First-principles data

LDA gives Ba₂AgCuTe₂F₂ (P4̄m2) a unit cell volume (8 atoms) of 178.0 Å³.

r2SCAN+D3(BJ) gives Ca₂CdO₃ (Immm) a unit cell volume (Z = 2) of 159.6 Å³ and a volume per atom of 13.30 Å³.